crystal  symmetry  case  functional  phonon frequency below which 50% of the heat is carried [cm-1]  phonon frequency below which 90% of the heat is carried [cm-1]
farringtonite magnesium phosphate  P2_1/c, monoclinic  absolute temperature 300 K  DFT (r2SCAN)  84  194
Ge1 Mn1 O6 Sn1  P4_2nm, tetragonal  absolute temperature 300 K  r2SCAN+U  90  218
trivanadium heptoxide  C2/c, monoclinic  absolute temperature 600 K  r2SCAN+U  63  403
Ge1 Mg2 P4 Sn1  I-4, tetragonal  absolute temperature 300 K  DFT (r2SCAN)  50  129
As4 Hf1 Pd4 Ti1 Zr1  Pm, monoclinic  absolute temperature 600 K  DFT (r2SCAN)  41  75
germanium arsenide  R3m, rhombohedral  absolute temperature 600 K  r2SCAN+rVV10  62  108
Cu1 S7 Sn1 Tb3  P6_3, hexagonal  absolute temperature 600 K  DFT (r2SCAN)  33  85
GaAl3N4  Pm  at 600 K  DFT (r2SCAN)  112  338